formula, symmetry, method, mean hole mass [mₑ]
ordered CaHg0.5Zn0.5S2, I-42m, "r2SCAN, averaged at 300 K, over all directions", 2.40
BaTe3 (barium tritelluride), P-421m, "r2SCAN, without spin-orbit coupling, averaged at 300 K, over all directions", 1.24